First-principles data

formula, space group, case, theory, N(E) within ~0.4 eV of EF [states/eV per atom]
LaZnSi, P63/mmc, "neutral La vacancy (site 2 of 2), 36-atom cell", vdW-DF-cx, 0.572
tetragonal Y5BSe4, I4/m, "neutral Y vacancy (VY) (next to 2 B and 4 Se), periodic cell with 40 atoms", r2SCAN+SOC, 0.282